Crystal & Functional & Calculated band gap of Al0.125Ga0.875N [eV] & Calculated band gap of In0.25Al0.75N [eV] \\
\hline
AlxGa1−xN (x = 0.125)/InxAl1−xN (x = 0.25) heterostructure, strained to GaN (0001) & HSE06 + spin-orbit coupling & 3.47 & 3.57 \\